Simulation summary

1. CrTa10V [#12]: PET-OMat-S (machine-learned potential) volume of the conventional unit cell (Z = 2) 417.3 Å³
2. BeHgTe5Zn3 [#44]: SCAN+rVV10 volume of the unit cell (20 atoms) 557.1 Å³, volume per atom 27.85 Å³
3. MgGa2Se2Te2 [C2]: r2SCAN+D3(BJ) unit-cell volume 398.2 Å³, number of formula units Z 2
4. AuCo4Sn5 [#123]: DFT (PBEsol) unit cell volume (Z = 1) 162.7 Å³, volume per atom 16.27 Å³
5. AuCuSn2 [#187]: PET-OMat-S (machine-learned potential) unit cell volume 172.8 Å³, number of atoms in the cell 8
6. Ba2Ga3Al4Si [P-4m2]: r2SCAN meta-GGA volume of the unit cell (Z = 1) 224.8 Å³
7. S5Sr2TeZn [#36]: r2SCAN meta-GGA unit cell volume 861.5 Å³, number of formula units Z 4
8. scheelite-type europium orthovanadate: r2SCAN meta-GGA volume of the unit cell 295.7 Å³, number of atoms in the cell 24